HfPt$_5$As (space group #123) by r2SCAN → volume of the conventional unit cell (7 atoms) 115.8 Å³
ZnGaAsS (space group #160) by LDA → volume of the conventional unit cell (hexagonal axes) 246.2 Å³, number of atoms in the cell 12, volume per atom 20.52 Å³
Li$_2$BaTe$_2$ (space group #164) by r2SCAN → volume of the conventional unit cell (Z = 1) 157.3 Å³
Sr$_4$MgO$_5$ (space group #139) by r2SCAN → volume of the conventional unit cell (Z = 2) 320.0 Å³
Ca$_2$In (space group #62) by PET-OMAD-S (machine-learned potential) → volume of the conventional unit cell 368.6 Å³, number of formula units Z 4
Hf$_2$SiN$_4$ (space group #74) by PET-OMat-S (machine-learned potential) → volume of the conventional unit cell (Z = 4) 328.6 Å³, volume per atom 11.74 Å³
Ba2ZrSe4 (space group P42/ncm) by r2SCAN → volume of the conventional unit cell (28 atoms) 892.1 Å³
Co$_2$PtPd (space group #47) by PET-OMat-S (machine-learned potential) → volume of the conventional unit cell 53.49 Å³, number of atoms in the cell 4
Al$_2$NP (space group #187) by PBE+D3(BJ) → volume of the conventional unit cell (4 atoms) 76.92 Å³
Ca (space group Im-3m) by PBE → volume of the conventional unit cell (2 atoms) 81.43 Å³, volume per atom 40.71 Å³
Ba$_3$SrMg$_2$Si$_4$O$_{14}$ (space group #8) by HSE06 → volume of the conventional unit cell 714.6 Å³, number of atoms in the cell 48
MgMn$_3$STe$_3$ (space group #38) by PBEsol (remark: not the ground state) → volume of the conventional unit cell 454.6 Å³, number of formula units Z 2
SnSiO4 (space group P321) by MACE-MPA-0 (machine-learned potential) → volume of the conventional unit cell 238.6 Å³, number of formula units Z 2, volume per atom 19.88 Å³
Sr2Au2SbAs (space group Pmmn) by r2SCAN+rVV10 → volume of the conventional unit cell (12 atoms) 312.2 Å³
TaVN$_2$ (space group #31) by PBEsol → volume of the conventional unit cell (Z = 2) 92.92 Å³
Sc3MgO (space group Pm-3m) by r2SCAN → volume of the conventional unit cell (5 atoms) 89.85 Å³, volume per atom 17.97 Å³
Hf$_2$MoTiN$_2$ (space group #38) by PET-MAD-S 1.6 (machine-learned potential) → volume of the conventional unit cell (12 atoms) 163.9 Å³, volume per atom 13.66 Å³
CaTlInPbI$_6$ (space group #146) by PET-OMat-S (machine-learned potential) → volume of the conventional unit cell (hexagonal axes) 1391 Å³, number of formula units Z 3
LaTe$_2$ (space group #194) by PBE+D3(BJ) → volume of the conventional unit cell (6 atoms) 217.1 Å³, volume per atom 36.18 Å³
greenockite (CdS) by PBEsol → volume of the conventional unit cell (Z = 2) 99.27 Å³
PbSnGeSe3 (space group P3m1) by r2SCAN+rVV10 → volume of the conventional unit cell 156.1 Å³, number of formula units Z 1
CaY$_3$O$_2$N$_2$ (space group #166) by r2SCAN → volume of the conventional unit cell (hexagonal axes) 341.8 Å³, number of formula units Z 3
TiMo (space group Amm2) by HSE06 → volume of the conventional unit cell 252.7 Å³, number of atoms in the cell 16, volume per atom 15.80 Å³
CuS$_2$ (space group #166) by LDA → volume of the conventional unit cell (hexagonal axes, 9 atoms) 135.1 Å³
Mg$_2$Zn$_2$SeTe$_3$ (space group #115) by PET-OMat-S (machine-learned potential) → volume of the conventional unit cell 242.6 Å³, number of formula units Z 1
BaPd$_2$InSn (space group #129) by r2SCAN → volume of the conventional unit cell (10 atoms) 246.3 Å³
AgSnBSe$_4$ (space group #7) by r2SCAN+rVV10 → volume of the conventional unit cell 339.5 Å³, number of formula units Z 2, volume per atom 24.25 Å³
La$_3$TiBi$_2$O$_9$ (space group #65) by r2SCAN → volume of the conventional unit cell 455.8 Å³, number of formula units Z 2, volume per atom 15.19 Å³
Na$_2$Ag$_2$SeTe (space group #99) by PET-OMat-S (machine-learned potential) → volume of the conventional unit cell 146.0 Å³, number of formula units Z 1, volume per atom 24.34 Å³
Hf$_3$TiSSe$_7$ (space group #8) by PBE+D3(BJ) → volume of the conventional unit cell 552.2 Å³, number of atoms in the cell 24, volume per atom 23.01 Å³
CsBa$_2$Pd$_2$Si$_{15}$ (space group #74) by r2SCAN → volume of the conventional unit cell (Z = 4) 1711 Å³, volume per atom 21.39 Å³
SnPb$_5$Si$_2$ (space group #38) by r2SCAN → volume of the conventional unit cell (16 atoms) 557.9 Å³, volume per atom 34.87 Å³